Within HSE06, Tl2CaSnO6 (thallium calcium tin oxide) (R3, rhombohedral) is found to have a computed min. direct gap of 1.81 eV, a computed band-gap energy (incl. SOC) of 1.79 eV and a computed lowest direct bandgap including spin-orbit interaction of 1.79 eV. SrMg4Ir intermetallic (Pmma, orthorhombic) was studied in r2SCAN, where its B0 equals 41 GPa. Within PBEsol, ordered ZnS0.5Se0.25Te0.25 (R3m, rhombohedral) is found to have a cell volume per atom of 22.0 Å³/atom. TiFeSb (titanium iron antimonide) (F-43m, cubic) was studied in r2SCAN, where its shear modulus equals 65 GPa and its Young modulus equals 160 GPa. Within HSE06, Rb8ZrMo6O24 (rubidium zirconium molybdenum oxide) (C2/m, monoclinic) is found to have a computed electronic band gap of 5.47 eV. RbKIn2Pb2 (P4mm) was studied in r2SCAN, where its In 5p orbital occupancy per atom equals 1.8, its In 5p-band center vs. EF (occupied states) equals -3.16 eV, its Pb 6s orbital occupancy per atom equals 1.6, its Pb 6s-band center vs. EF (occupied states) equals -8.36 eV, its Pb 6p orbital occupancy per atom equals 2.9 and its Pb 6p-band center vs. EF (occupied states) equals -1.97 eV. ordered V2In0.5Ga0.5N (P-6m2, hexagonal) was studied in r2SCAN, where its absolute value of eQV_zz/h at the gallium nucleus equals 60.4 MHz, its highest Ga NQR frequency equals 30.2 MHz, its nitrogen electric field gradient (Vzz) equals -0.15 ×10²¹ V/m², its (Vxx − Vyy)/Vzz at the N site equals 0.00, its absolute value of eQV_zz/h at the nitrogen nucleus equals 0.072 MHz and its highest N NQR frequency equals 0.054 MHz. Within r²SCAN shifted to the HSE06 gap with spin–orbit coupling, ZrYbSi2O7 (C2, monoclinic) is found to have a computed excess of the optical onset over the energy gap of 0.02 eV, a direct-transition absorption onset at α = 10 × 10⁴ cm⁻¹ of 1.89 eV, an optical absorption coefficient for vertical transitions at a wavelength of 589 nm of 34 per μm and a limiting efficiency of a 0.5-micrometre-thick solar cell based on the direct absorption spectrum of 26.4 %. C10H14N3NaO5S (P-1, triclinic) was studied in r²SCAN+rVV10, where its sulfur electric field gradient (Vzz) equals 21.9 ×10²¹ V/m², its (Vxx − Vyy)/Vzz at the S site equals 0.48, its absolute value of eQV_zz/h at the sulfur nucleus equals 36.8 MHz and its highest S NQR frequency equals 19.1 MHz. Within r²SCAN+rVV10 with HSE06 band edges, interstitial H in BaTeS3 (Pnma) is found to have a ZPL position for hole capture by a center of charge -1 of 1.47 eV, a lattice relaxation energy for hole capture by the -1 charge state of 0.49 eV, a PL peak position for radiative hole capture by the -1 charge state of 0.98 eV and an emission bandwidth at 300 K for hole capture by a center of charge -1 of 0.39 eV. Within r2SCAN, Fe2MnGa (F-43m) is found to have an ωp of 5.64 eV, a square root of the mean-square Fermi velocity of 6.47 ×10⁵ m/s, a ρλ of 11.4 ×10⁻¹⁶ Ω m² and a degree of transport spin polarisation of 87 %. Within r2SCAN, Ga3VO7 (R3m) is found to have an electron effective mass for density of states calculations of 19 m_e, an effective conduction band density of states (300 K) of 2.1e+21 cm^-3, an energy separation between the two lowest conduction bands of 0.00 eV, a hole effective mass of 2.5 m_e, a mdh* of 5.3 m_e and a VB effective density of states at 300 K of 3.1e+20 cm^-3. Within r2SCAN, Ba2Mg intermetallic (P4/mmm, tetragonal) is found to have an unscreened free-carrier plasma energy ħω_p of 2.55 eV, a smallest eigenvalue of the unscreened plasma frequency tensor of 1.85 eV, a lowest volume plasmon energy Ep of 7.17 eV, a quasi-static Q_LSPR (−ε1/ε2) at 633 nm of 0.30, a solar energy absorption of an opaque layer of 43 % and a luminous transmittance of a 10 nm thick film of 42 %. Within r2SCAN, LiCaN (lithium calcium nitride) (Pnma, orthorhombic) is found to have an elastic stiffness C44 of 44.1 GPa, an elastic stiffness C55 of 45.0 GPa and an elastic stiffness C66 of 40.8 GPa. Within PBEsol, Zr2Ti3Ir intermetallic (R-3m, rhombohedral) is found to have a lowest zone-center optical phonon frequency (negative if imaginary) of 104.5 cm⁻¹, an e-ph resistivity at 300 K (I ∥ ab) of 51.86 μΩ cm, a c-axis electron-phonon resistivity at 300 K of 37.69 μΩ cm, a total EPC strength λ of 0.362 and an electronic mean free path at T = 300 K of 3.678 nm. Bi8S3 (bismuth sulfide) (R-3m, rhombohedral) was studied in r2SCAN, where its magnetic moment equals 0.00 Bohr magnetons per atom. Within AMSET without the carriers' screening of phonons (r²SCAN's bands fitted to HSE06's, with spin-orbit coupling), BiInS3 (bismuth indium sulfide) (Pnma, orthorhombic) (temperature: 600, bands: hse06, carriers: holes, doping: 19) is found to have an AMSET-calculated hole mobility μh at 600 K of 2 cm²/(V s), a μh (AMSET, 600 K, second-best axis) of 2 cm²/(V s), a polar optical phonon (POP) fraction of intrinsic hole scattering at 600 K of 96 %, an inverse hole lifetime due to polar phonons in the impurity-free crystal at 600 K of 476.0 per ps, a μp from AMSET at 600 K and 10¹⁹ holes/cm³ of 2 cm²/(V s) and an electrical conductivity σ computed with AMSET for 10¹⁹ cm⁻³ hole doping at 600 K of 3 S/cm. V3Pb intermetallic (Cmcm, orthorhombic) was studied in PBEsol, where its near-Fermi-level density of states (DOS, window half-width ≈ 0.2 eV) equals 1.022 states/eV per atom. Within HSE06, the (11-20) surface of Ag6Cu (R-3) (11.2 Å film) is found to have an electron work function of 4.05 eV. Within HSE06, GaBa5LiN3F5 (Pnma, orthorhombic) is found to have a computed min. direct gap of 2.29 eV and a computed band-gap energy (incl. SOC) of 2.29 eV. non-crystalline Ti0.85Bi0.1W0.05O2 was studied in r²SCAN+rVV10 (remark: a learned potential made the glass), where its density ρ equals 4.83 g cm⁻³. Antisite cadmium on the germanium sublattice in stannite CdAg2GeSe4 (optimal growth conditions for forming the defect) was studied in r²SCAN+rVV10 with HSE06 band edges, where its formation energy at the VBM for charge state 0 equals 1.43 eV, its formation energy at the VBM for charge state -1 equals 1.84 eV and its formation energy at the VBM for charge state -2 equals 2.66 eV. Within r2SCAN, BiCuPdSeS (Cmc21, orthorhombic) is found to have a density ρ of 7.748 g cm⁻³, a mean nearest-neighbour (NN) spacing of 2.416 angstrom, an a of 4.025 angstrom, a lattice parameter b of 16.33 angstrom, a unit cell dimension c of 6.392 angstrom and an average nearest-neighbor distance at the 4-coordinate Bi site of 2.704 angstrom. benitoite-type barium zirconium silicate was studied in r²SCAN with spin–orbit coupling, where its valence-band spin splitting Δv equals 4 meV and its spin splitting of the conduction band equals 0.00 meV.